First-principles data

zinc-blende HgSe (F-43m)
functional: r2SCAN
volume of the unit cell (8 atoms): 237.5 Å³

TaZn3 (Pm-3m)
functional: PBEsol
volume of the unit cell (4 atoms): 57.83 Å³

NaAg2BiS4 (I-42m)
functional: SevenNet-l3i5 (machine-learned potential)
volume of the unit cell: 427.3 Å³
number of atoms in the cell: 16

Ca2PdZn2 (Immm)
functional: r2SCAN
volume of the unit cell: 217.9 Å³
number of atoms in the cell: 10

Pt2CuAl (P4/mmm)
functional: r2SCAN
volume of the unit cell (Z = 1): 55.00 Å³

Sr4Hf3TiO11 (Pm)
functional: r2SCAN
volume of the unit cell: 267.2 Å³
number of formula units Z: 1
volume per atom: 14.06 Å³

MgMnO2 (R-3m)
functional: MACE-MPA-0 (machine-learned potential)
remark: not the ground state
volume of the unit cell (hexagonal axes, Z = 3): 129.1 Å³

CuN3 (Cmcm)
functional: r2SCAN
volume of the unit cell (Z = 4): 194.4 Å³

HgZnSTe (P3m1)
functional: PBEsol
volume of the unit cell (4 atoms): 105.9 Å³

TaW4Mo4 (I4/mmm)
functional: r2SCAN
volume of the unit cell (Z = 2): 287.6 Å³

HfNiBi (F-43m)
functional: r2SCAN
volume of the unit cell (Z = 4): 240.0 Å³

RbBe2P3O10 (C2/c)
functional: r2SCAN
volume of the unit cell (Z = 4): 846.1 Å³

NdTaO4 (P2/c)
functional: HSE06
volume of the unit cell: 158.6 Å³
number of atoms in the cell: 12

MgHg2O3 (P3m1)
functional: PBEsol
volume of the unit cell: 91.96 Å³
number of formula units Z: 1

GaAlP2 (P-4m2)
functional: PBE
volume of the unit cell: 83.46 Å³
number of formula units Z: 1
volume per atom: 20.86 Å³

CrCo2CuN (P4/mmm)
functional: BEEF-vdW
volume of the unit cell (Z = 1): 54.24 Å³

MnIr2Al4 (R-3m)
functional: r2SCAN+rVV10
volume of the unit cell (hexagonal axes): 311.4 Å³
number of formula units Z: 3

K2HfS3 (Pnma)
functional: r2SCAN
volume of the unit cell (24 atoms): 685.2 Å³
volume per atom: 28.55 Å³

In3AlN4 (P3m1)
functional: LDA
volume of the unit cell: 111.9 Å³
number of atoms in the cell: 8
volume per atom: 13.99 Å³

LiTaNCl (P-6m2)
functional: PBEsol
volume of the unit cell: 106.1 Å³
number of atoms in the cell: 8

GaAlSb2 (R3m)
functional: r2SCAN+rVV10
volume of the unit cell (hexagonal axes, 12 atoms): 346.3 Å³

Co2Mn3O8 (P63mc)
functional: SevenNet-l3i5 (machine-learned potential)
remark: not the ground state
volume of the unit cell: 277.7 Å³
number of atoms in the cell: 26
volume per atom: 10.68 Å³

Al4N3P (P-43m)
functional: LDA
volume of the unit cell: 99.05 Å³
number of formula units Z: 1

CuGaGeP3 (C2221)
functional: r2SCAN+rVV10
volume of the unit cell (Z = 24): 2713 Å³
volume per atom: 18.84 Å³